Calculated properties

Compound  Symmetry  Method  Result
CO2  P42/mnm  r2SCAN  unit cell volume (Z = 2) 88.38 Å³
InS2Sb  P4/mmm  PBEsol  conventional cell volume (4 atoms) 90.25 Å³; volume per atom 22.56 Å³
As2SiZr6  P-62m  BEEF-vdW  volume of the unit cell (Z = 1) 179.7 Å³
NiTh  Pnma  r2SCAN  unit cell volume (Z = 4) 170.5 Å³
AlAuTa2  I4/mmm  HSE12  unit-cell volume 132.8 Å³; number of atoms in the cell 8
FeO6PdPt2  Cmmm  r2SCAN+U  unit cell volume 224.4 Å³; number of atoms in the cell 20; volume per atom 11.22 Å³
BaHgS2  Pmc21  r2SCAN  cell volume V (16 atoms) 455.0 Å³
EuO4Sb  P2/c  r2SCAN  conventional cell volume 159.1 Å³; number of formula units Z 2
Ag2CdGeSeTe3  Cm  MS0  unit cell volume (Z = 2) 482.1 Å³
Sr7LaCu4V4O24  P-43m  r2SCAN  volume of the conventional unit cell (40 atoms) 455.6 Å³; volume per atom 11.39 Å³
PtTi2Zr  Ama2  PBEsol  unit cell volume (16 atoms) 269.7 Å³
GaInTe2  P3m1  r2SCAN+D3(BJ)  unit cell volume (8 atoms) 264.4 Å³